Calculated properties

Task: estimate the r²SCAN result for Cs$_{3}$Yb(SO$_{4}$)$_{3}$ (010) (Cc, No. 9) (terminated by CsO over Cs, from the bulk band edges).
Answer: surface electron affinity 5.10 eV

Q: What does r²SCAN give for gamma′-TiCo$_{3}$?
A: The ε′(633 nm) is 12 and the imaginary part of the dielectric function at 633 nm is 44.

Task: estimate the HSE result for bixbyite-type Tm$_{2}$S$_{3}$ (remark: 4f levels left out).
Answer: calculated minimum direct energy gap 3.19 eV

Q: What does GGA-PBEsol give for substitutional Te on the S site ($\mathrm{Te_{S}}$) (site 4 of 4) in AgS$_{2}$ (Cc, No. 9) (1 in 24)?
A: The calculated largest spacing between adjacent energy levels near the Fermi level is 0.908 eV and the calculated HOMO-LUMO gap is 0.908 eV.